compound & space group & functional & ħω_p [eV] & root-mean-square Fermi velocity [×10⁵ m/s] & ρ·λ [×10⁻¹⁶ Ω m²] & min. plasma freq. [eV] & highest plasma frequency ω$_p$ in any direction [eV] & resistivity × MFP along the best axis [×10⁻¹⁶ Ω m²] \\
\hline
YZnSi & I41md & r²SCAN & 4.23 & 6.05 & 17.0 & 4.21 & 4.23 & 16.7 \\
Ca$_2$IrRhZn & Imm2 & r²SCAN & 4.13 & 5.32 & 16.7 & 2.69 & 5.37 & 10.4 \\
ordered NbW$_{0.2}$Mo$_{0.8}$ & P4/mmm & r²SCAN & 7.87 & 8.48 & 7.10 & 7.42 & 8.08 & 6.72 \\
La4AgGeN & Cmcm & r²SCAN & 0.61 & 2.23 & 328 & 0.53 & 0.73 & 261 \\